F6 Hg1 Na1 Rb2 (I4/mmm); r2SCAN meta-GGA; electrons per atom (filled shells, Rb 4p) 6.0; band centre from the valence band top (filled shells, Rb 4p) -8.14 eV; electrons per atom (filled shells, Hg 5d) 9.5; band centre from the valence band top (filled shells, Hg 5d) -5.26 eV; electrons per atom (filled shells, F 2p) 5.7; band centre from the valence band top (filled shells, F 2p) -2.25 eV
Ga2 La3 Pd7 (I4/mmm); r2SCAN meta-GGA; electrons per atom (filled shells, La 5d) 2.0; band centre from the Fermi level (filled shells, La 5d) -2.68 eV; electrons per atom (filled shells, La 4f) 0.2; band centre from the Fermi level (filled shells, La 4f) -2.46 eV; electrons per atom (filled shells, Pd 4d) 9.3; band centre from the Fermi level (filled shells, Pd 4d) -3.13 eV
Cl6 Hg1 Pu1 Tl2 (R3); r2SCAN+U; electrons per atom (filled shells, Pu 5f) 4.8; band centre from the valence band top (filled shells, Pu 5f) -2.09 eV; electrons per atom (filled shells, Cl 3p) 5.3; band centre from the valence band top (filled shells, Cl 3p) -1.99 eV
Sr7Pd4O15 (Pc); r2SCAN meta-GGA; electrons per atom (filled shells, Pd 4d) 7.9; band centre from the valence band top (filled shells, Pd 4d) -3.80 eV; electrons per atom (filled shells, O 2p) 5.1; band centre from the valence band top (filled shells, O 2p) -2.32 eV
Ga3 Nb1 Ti5 (P6_3/mcm); r2SCAN meta-GGA; electrons per atom (filled shells, Ga 4p) 2.6; band centre from the Fermi level (filled shells, Ga 4p) -2.43 eV
K3 O6 Rb1 Se2 (P-3); r2SCAN meta-GGA; electrons per atom (filled shells, Rb 4p) 6.0; band centre from the valence band top (filled shells, Rb 4p) -9.16 eV; electrons per atom (filled shells, K 3p) 6.0; band centre from the valence band top (filled shells, K 3p) -11.90 eV; electrons per atom (filled shells, Se 4p) 2.2; band centre from the valence band top (filled shells, Se 4p) -4.43 eV
Cd1 K6 O4 (P6_3mc); r2SCAN meta-GGA; electrons per atom (filled shells, K 3p) 6.0; band centre from the valence band top (filled shells, K 3p) -13.15 eV; electrons per atom (filled shells, Cd 4d) 10; band centre from the valence band top (filled shells, Cd 4d) -6.51 eV; electrons per atom (filled shells, O 2p) 5.4; band centre from the valence band top (filled shells, O 2p) -0.52 eV
Al2 Ba3 Fe2 Ga2 O12 (P2_1); r2SCAN+U; electrons per atom (filled shells, Ga 4p) 0.8; band centre from the valence band top (filled shells, Ga 4p) -3.16 eV; electrons per atom (filled shells, Al 3p) 0.7; band centre from the valence band top (filled shells, Al 3p) -2.98 eV; electrons per atom (filled shells, O 2p) 5.2; band centre from the valence band top (filled shells, O 2p) -1.97 eV
Ac2 C1 Ge2 Sc2 (I4/mmm); r2SCAN meta-GGA; electrons per atom (filled shells, Ge 4p) 3.2; band centre from the Fermi level (filled shells, Ge 4p) -1.87 eV; electrons per atom (filled shells, C 2p) 3.4; band centre from the Fermi level (filled shells, C 2p) -2.25 eV
InGeSe3 (P-31m); r2SCAN+rVV10; electrons per atom (filled shells, In 5s) 1.0; band centre from the valence band top (filled shells, In 5s) -5.51 eV; electrons per atom (filled shells, In 5p) 1.6; electrons per atom (filled shells, Ge 4s) 1.3; band centre from the valence band top (filled shells, Ge 4s) -9.15 eV; electrons per atom (filled shells, Ge 4p) 2.4
Ca4 Mn3 O12 Sb1 (P-1); r2SCAN+U; electrons per atom (filled shells, O 2p) 5.1; band centre from the Fermi level (filled shells, O 2p) -3.65 eV
As2 Cu1 K4 Na1 (P6_3/mmc); r2SCAN+rVV10; electrons per atom (filled shells, K 3p) 6.0; band centre from the valence band top (filled shells, K 3p) -14.82 eV; electrons per atom (filled shells, Cu 3d) 9.8; band centre from the valence band top (filled shells, Cu 3d) -2.18 eV; electrons per atom (filled shells, As 4s) 1.8; band centre from the valence band top (filled shells, As 4s) -9.44 eV
Bi1 Ca1 Cr1 O5 (P2_1/c); r2SCAN+U; electrons per atom (filled shells, O 2p) 4.9; band centre from the valence band top (filled shells, O 2p) -3.88 eV
Hf1 O6 Sc1 Ta1 (P4_2nm); r2SCAN meta-GGA; electrons per atom (filled shells, O 2p) 4.9; band centre from the valence band top (filled shells, O 2p) -2.48 eV
O9 V2 Zn4 (P2_1); r2SCAN meta-GGA; electrons per atom (filled shells, Zn 3d) 9.9; band centre from the valence band top (filled shells, Zn 3d) -4.46 eV; electrons per atom (filled shells, V 3d) 2.9; band centre from the valence band top (filled shells, V 3d) -3.65 eV; electrons per atom (filled shells, O 2p) 5.0; band centre from the valence band top (filled shells, O 2p) -2.83 eV
Br4 Cl3 S1 Ta3 (P3m1); r2SCAN+rVV10; electrons per atom (filled shells, Ta 5d) 3.7; band centre from the valence band top (filled shells, Ta 5d) -2.78 eV; electrons per atom (filled shells, S 3p) 4.3; band centre from the valence band top (filled shells, S 3p) -3.41 eV; electrons per atom (filled shells, Br 4p) 5.3; band centre from the valence band top (filled shells, Br 4p) -3.59 eV